{"compound": "Ba-Sr-Ag-In compound Ba3Sr3Ag2In", "space_group": "P-62m, hexagonal", "method": "r2SCAN", "spin polarisation at Fermi level [%]": -2}